First-principles data

Crystal & Space group & System & Method & Remark & Result \\
\hline
Cu$_{2}$ZnGeTe$_{3}$S & Cm & aluminum substitutional on germanium, in the growth that favours it most & r2SCAN+rVV10 with HSE06 band edges & - & formation energy E$_{f}$ of the defect with charge 0 for a Fermi level at the top of the valence band 0.66 eV; formation energy E$_{f}$ of the defect with charge -1 for a Fermi level at the top of the valence band 0.71 eV \\
dicalcium hexaborate & P2$_{1}$/c & nitrogen substitutional on oxygen, site 4e at 0.11 0.64 0.03, in the growth that favours it most & r2SCAN with HSE06 band edges & - & formation energy E$_{f}$ of the defect with charge 0 for a Fermi level at the top of the valence band 2.71 eV; formation energy E$_{f}$ of the defect with charge -1 for a Fermi level at the top of the valence band 5.12 eV \\
MgCdSe$_{2}$ & P$\bar{4}$m2 & fluorine substitutional on selenium, in the growth that favours it most & r2SCAN+rVV10 with HSE06 band edges & further charges may be stable & formation energy E$_{f}$ of the defect with charge +1 for a Fermi level at the top of the valence band -0.07 eV; formation energy E$_{f}$ of the defect with charge -1 for a Fermi level at the top of the valence band 3.75 eV \\
silver orthosilicate & P4$_{2}$/n & boron substitutional on silicon, in equilibrium with the phases into which the crystal would decompose & r2SCAN with HSE06 band edges & further charges may be stable & formation energy E$_{f}$ of the defect with charge -1 for a Fermi level at the top of the valence band 1.59 eV \\
cubic Sc2O3 & Ia-3 & S on O's site, in the growth that favours it most & r2SCAN with HSE06 band edges & further charges may be stable & formation energy E$_{f}$ of the defect with charge +4 for a Fermi level at the top of the valence band -4.39 eV; formation energy E$_{f}$ of the defect with charge +2 for a Fermi level at the top of the valence band -1.49 eV; formation energy E$_{f}$ of the defect with charge 0 for a Fermi level at the top of the valence band 2.30 eV \\
BiMg$_{2}$O$_{2}$(PO$_{4}$) & Pnma & lithium substitutional on magnesium, site 4c at 0.41 0.25 0.8, in the growth that favours it most & r2SCAN with HSE06 band edges & further charges may be stable & formation energy E$_{f}$ of the defect with charge 0 for a Fermi level at the top of the valence band 1.55 eV; formation energy E$_{f}$ of the defect with charge -1 for a Fermi level at the top of the valence band 2.90 eV \\
MgZn$_{3}$S$_{4}$ & P$\bar{4}$3m & lithium substitutional on zinc, in the growth that favours it most & r2SCAN with HSE06 band edges & further charges may be stable & formation energy E$_{f}$ of the defect with charge +1 for a Fermi level at the top of the valence band 1.58 eV; formation energy E$_{f}$ of the defect with charge 0 for a Fermi level at the top of the valence band 1.27 eV; formation energy E$_{f}$ of the defect with charge -1 for a Fermi level at the top of the valence band 1.77 eV \\
Ca3SiO & Imma & O on Si's site, in the growth that favours it most & r2SCAN with HSE06 band edges & further charges may be stable & formation energy E$_{f}$ of the defect with charge +2 for a Fermi level at the top of the valence band 2.51 eV; formation energy E$_{f}$ of the defect with charge +1 for a Fermi level at the top of the valence band 2.23 eV; formation energy E$_{f}$ of the defect with charge 0 for a Fermi level at the top of the valence band 2.56 eV \\
α-BaZn$_{2}$As$_{2}$ & Pnma & oxygen substitutional on arsenic, site 4c at 0.35 0.25 0.04, in the growth that favours it most & r2SCAN with HSE06 band edges & - & formation energy E$_{f}$ of the defect with charge +1 for a Fermi level at the top of the valence band 1.14 eV; formation energy E$_{f}$ of the defect with charge -1 for a Fermi level at the top of the valence band 2.21 eV \\
CaMgGe$_{2}$O$_{6}$ & C2/c & oxygen vacancy, site 8f at 0.14 0.26 0.66, in the growth that favours it most & r2SCAN with HSE06 band edges & further charges may be stable & formation energy E$_{f}$ of the defect with charge +2 for a Fermi level at the top of the valence band -4.42 eV; formation energy E$_{f}$ of the defect with charge +1 for a Fermi level at the top of the valence band -1.33 eV; formation energy E$_{f}$ of the defect with charge 0 for a Fermi level at the top of the valence band 0.63 eV \\
ZnRhF$_{5}$ & C2/c & sulfur substitutional on fluorine, site 4e at 0 0.12 0.25, in the growth that favours it most & r2SCAN with HSE06 band edges & - & formation energy E$_{f}$ of the defect with charge +1 for a Fermi level at the top of the valence band -0.18 eV; formation energy E$_{f}$ of the defect with charge 0 for a Fermi level at the top of the valence band 0.90 eV; formation energy E$_{f}$ of the defect with charge -1 for a Fermi level at the top of the valence band 3.05 eV \\
AgBiCr$_{2}$O$_{8}$ & I$\bar{4}$ & oxygen vacancy, site 8g at 0.12 0.24 0.42, in equilibrium with the phases into which the crystal would decompose & r2SCAN with HSE06 band edges & further charges may be stable; By its imaginary polar vibration the perfect crystal would distort at 0 K, and these numbers are for the undistorted form & formation energy E$_{f}$ of the defect with charge +2 for a Fermi level at the top of the valence band -2.33 eV; formation energy E$_{f}$ of the defect with charge +1 for a Fermi level at the top of the valence band -0.70 eV \\
La$_{2}$Ti$_{2}$SiO$_{9}$ & C2/m & titanium vacancy, site 4g at 0 0.24 0, in the growth that favours it most & r2SCAN with HSE06 band edges & - & formation energy E$_{f}$ of the defect with charge +4 for a Fermi level at the top of the valence band 3.63 eV; formation energy E$_{f}$ of the defect with charge +3 for a Fermi level at the top of the valence band 3.54 eV; formation energy E$_{f}$ of the defect with charge +2 for a Fermi level at the top of the valence band 3.74 eV; formation energy E$_{f}$ of the defect with charge +1 for a Fermi level at the top of the valence band 4.78 eV; formation energy E$_{f}$ of the defect with charge 0 for a Fermi level at the top of the valence band 6.17 eV; formation energy E$_{f}$ of the defect with charge -1 for a Fermi level at the top of the valence band 7.48 eV \\
3R-molybdenum diselenide & - & bromine substitutional on selenium, site 3a at 0 0 0.42, in the growth that favours it most & r2SCAN+rVV10 with HSE06 band edges & - & formation energy E$_{f}$ of the defect with charge +1 for a Fermi level at the top of the valence band 0.41 eV; formation energy E$_{f}$ of the defect with charge 0 for a Fermi level at the top of the valence band 1.60 eV \\
Bi$_{2}$O$_{2}$(SeO$_{4}$) & Ccce & dysprosium substitutional on bismuth, in equilibrium with the phases into which the crystal would decompose & r2SCAN with HSE06 band edges & further charges may be stable & formation energy E$_{f}$ of the defect with charge 0 for a Fermi level at the top of the valence band 0.20 eV \\
NaPbB5O9 & P21/c & Dy on Na's site, in the growth that favours it most & r2SCAN with HSE06 band edges & further charges may be stable & formation energy E$_{f}$ of the defect with charge +2 for a Fermi level at the top of the valence band -4.66 eV; formation energy E$_{f}$ of the defect with charge +1 for a Fermi level at the top of the valence band -0.11 eV; formation energy E$_{f}$ of the defect with charge 0 for a Fermi level at the top of the valence band 4.70 eV \\
Pb$_{5}$Ti$_{5}$O$_{14}$ & P1 & carbon substitutional on oxygen, site 1a at 0.42 0.78 0.89, in the growth that favours it most & r2SCAN with HSE06 band edges & further charges may be stable & formation energy E$_{f}$ of the defect with charge 0 for a Fermi level at the top of the valence band 3.23 eV; formation energy E$_{f}$ of the defect with charge -2 for a Fermi level at the top of the valence band 4.38 eV \\
sodium metathioborate & R$\bar{3}$c & sulfur vacancy, site 18e at 0.24 0 0.25, in the growth that favours it most & r2SCAN with HSE06 band edges & further charges may be stable & formation energy E$_{f}$ of the defect with charge +2 for a Fermi level at the top of the valence band 0.89 eV; formation energy E$_{f}$ of the defect with charge +1 for a Fermi level at the top of the valence band 1.17 eV; formation energy E$_{f}$ of the defect with charge 0 for a Fermi level at the top of the valence band 3.03 eV; formation energy E$_{f}$ of the defect with charge -1 for a Fermi level at the top of the valence band 6.36 eV \\
rutile GeO2 & P42/mnm & Al on Ge's site, in the growth that favours it most & r2SCAN with HSE06 band edges & further charges may be stable & formation energy E$_{f}$ of the defect with charge +1 for a Fermi level at the top of the valence band 2.49 eV; formation energy E$_{f}$ of the defect with charge 0 for a Fermi level at the top of the valence band 1.50 eV; formation energy E$_{f}$ of the defect with charge -1 for a Fermi level at the top of the valence band 2.19 eV \\
potassium gallium hydride & Pnma & silicon substitutional on gallium, in equilibrium with the phases into which the crystal would decompose & r2SCAN with HSE06 band edges & - & formation energy E$_{f}$ of the defect with charge +1 for a Fermi level at the top of the valence band -3.26 eV; formation energy E$_{f}$ of the defect with charge 0 for a Fermi level at the top of the valence band 1.39 eV; formation energy E$_{f}$ of the defect with charge -1 for a Fermi level at the top of the valence band 5.83 eV \\
MgGeTe2 & R-3m & Ge on Te's site, in the growth that favours it most & r2SCAN+rVV10 with HSE06 band edges & further charges may be stable & formation energy E$_{f}$ of the defect with charge -2 for a Fermi level at the top of the valence band 2.11 eV \\
BaSr3F8 & Pm-3m & interstitial H, in the growth that favours it most & r2SCAN with HSE06 band edges & - & formation energy E$_{f}$ of the defect with charge +1 for a Fermi level at the top of the valence band -2.86 eV; formation energy E$_{f}$ of the defect with charge 0 for a Fermi level at the top of the valence band 3.01 eV; formation energy E$_{f}$ of the defect with charge -1 for a Fermi level at the top of the valence band 8.06 eV \\
Be$_{2}$SnSiAs$_{4}$ & I$\bar{4}$ & arsenic vacancy, in the growth that favours it most & r2SCAN with HSE06 band edges & - & formation energy E$_{f}$ of the defect with charge +1 for a Fermi level at the top of the valence band 1.81 eV; formation energy E$_{f}$ of the defect with charge 0 for a Fermi level at the top of the valence band 2.19 eV; formation energy E$_{f}$ of the defect with charge -1 for a Fermi level at the top of the valence band 3.17 eV \\
LiAg2PS4 & I-42m & Ni on Li's site, in the growth that favours it most & r2SCAN with HSE06 band edges & further charges may be stable & formation energy E$_{f}$ of the defect with charge +1 for a Fermi level at the top of the valence band 0.18 eV; formation energy E$_{f}$ of the defect with charge 0 for a Fermi level at the top of the valence band 0.89 eV; formation energy E$_{f}$ of the defect with charge -1 for a Fermi level at the top of the valence band 3.32 eV; formation energy E$_{f}$ of the defect with charge -2 for a Fermi level at the top of the valence band 5.75 eV; formation energy E$_{f}$ of the defect with charge -3 for a Fermi level at the top of the valence band 8.41 eV \\
Li5La5Si4N12 & P-4b2 & interstitial H, in the growth that favours it most & r2SCAN with HSE06 band edges & further charges may be stable & formation energy E$_{f}$ of the defect with charge +1 for a Fermi level at the top of the valence band -1.18 eV; formation energy E$_{f}$ of the defect with charge -1 for a Fermi level at the top of the valence band 3.60 eV \\
tungsten dichloride dioxide & Pmc2$_{1}$ & sulfur substitutional on chlorine, in equilibrium with the phases into which the crystal would decompose & r2SCAN+rVV10 with HSE06 band edges & further charges may be stable & formation energy E$_{f}$ of the defect with charge +3 for a Fermi level at the top of the valence band -3.13 eV; formation energy E$_{f}$ of the defect with charge +2 for a Fermi level at the top of the valence band -1.25 eV; formation energy E$_{f}$ of the defect with charge 0 for a Fermi level at the top of the valence band 2.02 eV; formation energy E$_{f}$ of the defect with charge -1 for a Fermi level at the top of the valence band 4.06 eV \\
Bi$_{4}$SeS$_{5}$ & C2/m & sulfur vacancy, site 4i at 0.33 0 0.65, in the growth that favours it most & r2SCAN+rVV10 with HSE06 band edges & further charges may be stable & formation energy E$_{f}$ of the defect with charge +2 for a Fermi level at the top of the valence band -1.87 eV; formation energy E$_{f}$ of the defect with charge +1 for a Fermi level at the top of the valence band -0.88 eV; formation energy E$_{f}$ of the defect with charge 0 for a Fermi level at the top of the valence band 0.10 eV \\
CuHg$_{2}$AlTe$_{4}$ & Pmn2$_{1}$ & fluorine substitutional on tellurium, site 2a at 0 0.14 0.65, in the growth that favours it most & r2SCAN+rVV10 with HSE06 band edges & - & formation energy E$_{f}$ of the defect with charge +1 for a Fermi level at the top of the valence band 1.39 eV; formation energy E$_{f}$ of the defect with charge -1 for a Fermi level at the top of the valence band 2.17 eV; formation energy E$_{f}$ of the defect with charge -2 for a Fermi level at the top of the valence band 3.41 eV; formation energy E$_{f}$ of the defect with charge -3 for a Fermi level at the top of the valence band 4.59 eV \\
ScSbTe$_{3}$ & Pnma & europium substitutional on antimony, in the growth that favours it most & r2SCAN+rVV10 with HSE06 band edges & further charges may be stable & formation energy E$_{f}$ of the defect with charge 0 for a Fermi level at the top of the valence band 0.65 eV; formation energy E$_{f}$ of the defect with charge -1 for a Fermi level at the top of the valence band 0.84 eV \\
Li3SbO4 & P2/c & Mg on Li's site, site 2e at 0 0.07 0.25, in the growth that favours it most & r2SCAN with HSE06 band edges & - & formation energy E$_{f}$ of the defect with charge +1 for a Fermi level at the top of the valence band -2.90 eV; formation energy E$_{f}$ of the defect with charge -1 for a Fermi level at the top of the valence band 6.27 eV \\
Cu$_{6}$SnWS$_{8}$ & F$\bar{4}$3m & tin on the copper site, in the growth that favours it most & r2SCAN with HSE06 band edges & further charges may be stable & formation energy E$_{f}$ of the defect with charge +1 for a Fermi level at the top of the valence band 0.68 eV; formation energy E$_{f}$ of the defect with charge 0 for a Fermi level at the top of the valence band 2.24 eV \\
lithium orthogermanate & Cmcm & iron substitutional on lithium, site 8g at 0.15 0.27 0.25, in the growth that favours it most & r2SCAN with HSE06 band edges & - & formation energy E$_{f}$ of the defect with charge -3 for a Fermi level at the top of the valence band 20.85 eV \\